Computed values

Within PBEsol+SOC, CaFeBi₂O₆ (space group R3) (remark: other calculations of this phase find no net moment) is found to have a total magnetic moment per formula unit of 2.00 Bohr magnetons.
Within DFT (LDA), pyrolusite (MnO₂) is found to have a total magnetic moment per formula unit of 0.00 Bohr magnetons.
Within r2SCAN+rVV10, Ta₂O₅ (space group P3̄c1) is found to have a total magnetic moment per formula unit of 0.00 Bohr magnetons.
Within r2SCAN+U, Mg2VO3 (space group C2/m) is found to have a total magnetic moment per formula unit of 0.00 Bohr magnetons.